## PtNb2Te6 in C2/m
rVV10 results
cell volume: 508.7 Å³
number of atoms in the cell: 18

## Sn3Si in No. 115
DFT (r2SCAN) results
unit cell volume: 124.4 Å³
number of formula units Z: 1

## ZnZr2N in No. 166
DFT (LDA) results
unit cell volume (hexagonal axes): 184.4 Å³
number of formula units Z: 3
volume per atom: 15.37 Å³

## CaAl2As2 in No. 194
HSEsol results
cell volume: 227.7 Å³
number of formula units Z: 2

## BiGaSnTe in No. 160
DFT (LDA) results
cell volume V (hexagonal axes, 12 atoms): 392.3 Å³

## Ba2LuAuO4 in No. 123
DFT (r2SCAN) results
conventional cell volume (8 atoms): 155.0 Å³

## La2BiTe in No. 70
DFT-PBEsol results
unit cell volume: 1087 Å³
number of formula units Z: 8

## BaAu2SnSe4 in No. 20
r2SCAN+rVV10 results
cell volume: 900.8 Å³
number of atoms in the cell: 32
volume per atom: 28.15 Å³

## GaAl4N2P3 in No. 119
r2SCAN+D4 results
cell volume V: 311.4 Å³
number of atoms in the cell: 20

## MoNi4 in I4/m
BEEF-vdW results
unit cell volume (10 atoms): 118.4 Å³

## Ba2La2Sb3 in No. 82
DFT (r2SCAN) results
cell volume V: 1031 Å³
number of formula units Z: 4
volume per atom: 36.81 Å³

## Cs2LaBiS4 in No. 166
r2SCAN+rVV10 results
unit-cell volume (hexagonal axes, 24 atoms): 750.0 Å³
volume per atom: 31.25 Å³

## fcc barium
DFT (r2SCAN) results
cell volume: 266.3 Å³
number of atoms in the cell: 4

## Al(HF2)F2 in No. 14
DFT (r2SCAN) results
cell volume (Z = 2): 126.6 Å³

## FeAu12In3 in P4/mmm
MACE-MPA-0 (machine-learned potential) results
unit cell volume (Z = 1): 294.3 Å³

## AgNbCl6 in P312
vdW-DF-cx results
cell volume (8 atoms): 191.3 Å³